Calculated properties

Calculations on orthorhombic indium gallium antimonide InGa3Sb4 in Amm2 with DFT (r2SCAN) yield a unit cell volume of 486.9 Å³ and a number of formula units Z of 2.
With MACE-MPA-0 (machine-learned potential), we obtain for orthorhombic lanthanum platinum germanide LaPtGe2 in Cmcm a unit-cell volume (16 atoms) of 345.3 Å³.
Calculations on Y3InAlN5 in Cm with PET-OMat-S (machine-learned potential) yield a cell volume (Z = 2) of 271.2 Å³.
With DFT (PBEsol), we obtain for orthorhombic W-Ta compound W2Ta3 in Fmmm a volume of the conventional unit cell (20 atoms) of 335.3 Å³.
Calculations on hexagonal manganese nitride Mn3N in P-6m2 with DFT (r2SCAN) yield a volume of the unit cell (4 atoms) of 36.18 Å³.
With DFT (r2SCAN), we obtain for ErTa2N4 in Pnma a unit cell volume (28 atoms) of 323.4 Å³.
With PET-OMat-S (machine-learned potential), we obtain for monoclinic Fe-Pt-Co-Mn compound FePtCo2Mn8 in Pm a cell volume (Z = 1) of 139.9 Å³.
Calculations on monoclinic SnSiO3 in P2/c with DFT (PBEsol) yield a unit cell volume (Z = 12) of 881.4 Å³.
With DFT (PBE), we obtain for hexagonal Lu-Mn-Pb compound LuMn6Pb6 in P6/mmm a unit cell volume (13 atoms) of 269.1 Å³ and a volume per atom of 20.70 Å³.
Calculations on Al5BP6 in P31m with DFT-LDA yield a unit cell volume of 220.7 Å³, a number of formula units Z of 1 and a volume per atom of 18.39 Å³.
With DFT (r2SCAN), we obtain for Al3GaSe3S2 in Cm a volume of the unit cell of 362.0 Å³, a number of atoms in the cell of 18 and a volume per atom of 20.11 Å³.
With PET-OMAD-S (machine-learned potential), we obtain for orthorhombic barium cadmium phosphide Ba2CdP2 in Cmc2_1 a cell volume (20 atoms) of 592.4 Å³.